crystal & symmetry & theory & result \\
\hline
SrI₂ & P6̄2m & MACE-MPA-0 (machine-learned potential) & volume of the unit cell 351.4 Å³; number of formula units Z 3; volume per atom 39.04 Å³ \\
Cu4Zn4AsP3 & P-43m & DFT-PBE & volume of the unit cell (12 atoms) 189.9 Å³ \\
InAg₂Cs₃F₉ & P3̄m1 & DFT-r2SCAN & volume of the unit cell (15 atoms) 271.4 Å³ \\
Co₂GeP & Pmn2₁ & DFT-r2SCAN & volume of the unit cell (Z = 2) 95.76 Å³ \\